Calculated properties

Compound & Symmetry & Functional & Result \\
\hline
Fe11LaW & Imm2, orthorhombic & r²SCAN & ρλ along the worst axis 27.1 ×10⁻¹⁶ Ω m²; transport spin polarisation 21 % \\
Mg6SnZn & P4/mmm, tetragonal & r²SCAN & ρλ along the worst axis 11.6 ×10⁻¹⁶ Ω m² \\
RhTi7 & Immm, orthorhombic & r²SCAN & ρλ along the worst axis 26.1 ×10⁻¹⁶ Ω m² \\
ordered Hf3In0.8Al0.2 & P4/mmm, tetragonal & r²SCAN & ρλ along the worst axis 19.9 ×10⁻¹⁶ Ω m² \\
MnScSe5Sr2 & Cmc2_1, orthorhombic & r2SCAN+rVV10 & ρλ along the worst axis 648 ×10⁻¹⁶ Ω m²; transport spin polarisation 100 % \\
Rh5W3 & Cmmm, orthorhombic & r²SCAN & ρλ along the worst axis 11.1 ×10⁻¹⁶ Ω m² \\
Co3Pd5 & Cmmm, orthorhombic & r²SCAN & ρλ along the worst axis 11.3 ×10⁻¹⁶ Ω m²; transport spin polarisation 57 % \\
Pd14CuSn & Amm2 & r²SCAN & ρλ along the worst axis 19.0 ×10⁻¹⁶ Ω m²; transport spin polarisation 11 % \\
CuNi3 & Imm2, orthorhombic & r²SCAN & ρλ along the worst axis 10.3 ×10⁻¹⁶ Ω m²; transport spin polarisation 55 % \\
Ta3W & Cmcm, orthorhombic & r²SCAN & ρλ along the worst axis 8.39 ×10⁻¹⁶ Ω m² \\
NiPtRh & Cm, monoclinic & r²SCAN & ρλ along the worst axis 9.18 ×10⁻¹⁶ Ω m²; transport spin polarisation -2 % \\
In7La3Ni2 & Cmmm, orthorhombic & r²SCAN & ρλ along the worst axis 58.8 ×10⁻¹⁶ Ω m² \\